Simulation summary

LaAg2In [Fm-3m] | r2SCAN | Im ε_inter at ħω = 3 eV 9.5 | Im ε_inter at ħω = 5 eV 7.3
Ca3YAl8 [P3m1] | r2SCAN | Im ε_inter at ħω = 3 eV 16 | Im ε_inter at ħω = 5 eV 5.7